Simulation summary

[r²SCAN+U] MgNiF₄ (I4₁md, #109): C_V at 50 K = 13.2 J/(mol K), C_V at 100 K = 48.6 J/(mol K), C_V at 200 K = 100.2 J/(mol K), C_V at 298 K = 122.4 J/(mol K), C_V at 600 K = 142.2 J/(mol K), C_V at 1000 K = 147.0 J/(mol K)
[r²SCAN+rVV10] amorphous Te₄₃As₃₂Si₂₅ (remark: a learned potential made the glass): vibrational contribution to the entropy at 300 K = 4.70 k_B per atom, energy of zero-point motion = 31.4 meV/atom
[PBEsol+DMFT] VP₂S₆ (R3, #146), freestanding sheet, 1 monolayer: Sommerfeld parameter γ = 88.920 mJ/(mol K²)
[r²SCAN] Ca₈B₃N₈ (C2/m, #12): energy above hull (E_hull) = 81 meV/atom, cohesion energy = 5.05 eV/atom, density of states at the Fermi energy = 0.07 per eV per atom, bare linear specific-heat coefficient γ_b = 3.2 mJ/(mol K²), ρ = 2.83 g/cm³
[r²SCAN] stage-1 CsC₈: energy above hull (E_hull) = 0.0 meV/atom, cohesion energy = 6.93 eV/atom, density of states at the Fermi energy = 0.18 per eV per atom, bare linear specific-heat coefficient γ_b = 3.87 mJ/(mol K²), ρ = 2.99 g/cm³; vs experiment: CsC8 (phase not stated): Sommerfeld coefficient = 5.67 mJ/(mol K²) (low-temperature specific heat)
[r²SCAN] NiRh₄Ga₃ (R-3m, #166): energy above hull (E_hull) = 0.0 meV/atom, cohesion energy = 4.96 eV/atom, density of states at the Fermi energy = 0.50 per eV per atom, bare linear specific-heat coefficient γ_b = 9.44 mJ/(mol K²), ρ = 10.65 g/cm³
[r²SCAN] Pr₅Sn₄ (Pnma, #62): energy above hull (E_hull) = 3 meV/atom, density of states at the Fermi energy = 0.44 per eV per atom, bare linear specific-heat coefficient γ_b = 9.36 mJ/(mol K²), ρ = 6.77 g/cm³, net magnetic moment excluding 4f moments = 0.63 μB per formula unit, DFT+SOC formation energy = -0.889 eV/atom
[r²SCAN] Ti₂Bi (Cmcm, #63): energy above hull (E_hull) = 72 meV/atom, cohesion energy = 4.06 eV/atom, density of states at the Fermi energy = 0.78 per eV per atom, bare linear specific-heat coefficient γ_b = 5.52 mJ/(mol K²), ρ = 8.59 g/cm³, DFT+SOC formation energy = -0.140 eV/atom
[r²SCAN, harmonic, at constant volume] MgScAlO₄ (P2₁/m, #11): C_V(298 K) from r2SCAN harmonic phonons = 122.5 J/(mol K)
[r²SCAN] BaAg₄Al₆ (P-6m2, #187): energy above hull (E_hull) = 17 meV/atom, cohesion energy = 3.35 eV/atom, density of states at the Fermi energy = 0.25 per eV per atom, bare linear specific-heat coefficient γ_b = 6.5 mJ/(mol K²), ρ = 5.70 g/cm³
[PBEsol+DMFT] NiWSe₄ (P2/c, #13): Sommerfeld parameter γ = 10.926 mJ/(mol K²)
[r²SCAN] amorphous W₇₆B₂₄ (remark: a learned potential made the glass): DOS at E_F = 0.48 per eV per atom, γ_band = 1.3 ×10⁻⁴ k_B/K per atom
[GGA-PBEsol] Sr₃BiO (Pm-3m, #221): lowest zone-center optical phonon frequency (negative if imaginary) = 77.39 cm^-1, direction-averaged CLTE at 300 K = 21.31 ×10⁻⁶ K⁻¹, Grüneisen coefficient at a temperature of 300 K = 1.773, constant-pressure heat capacity (Cp) at 300 K = 125.75 J/(mol K), entropy (298.15 K) = 211.15 J/(mol K)
[r²SCAN] LaRh₃Sn₂ (P6mm, #183): energy above hull (E_hull) = 0.0 meV/atom, cohesion energy = 5.22 eV/atom, density of states at the Fermi energy = 0.29 per eV per atom, bare linear specific-heat coefficient γ_b = 4.14 mJ/(mol K²), ρ = 9.33 g/cm³, DFT+SOC formation energy = -0.759 eV/atom
[r²SCAN] YRh₃Cu₂ (P6/mmm, #191): energy above hull (E_hull) = 81 meV/atom, cohesion energy = 5.02 eV/atom, density of states at the Fermi energy = 0.86 per eV per atom, bare linear specific-heat coefficient γ_b = 12.24 mJ/(mol K²), ρ = 9.18 g/cm³
[GGA-PBEsol] Ru₃Pt (Pm-3m, #221): direction-averaged CLTE at 300 K = 7.311 ×10⁻⁶ K⁻¹, Grüneisen coefficient at a temperature of 300 K = 2.508, constant-pressure heat capacity (Cp) at 300 K = 98.72 J/(mol K), entropy (298.15 K) = 127.68 J/(mol K)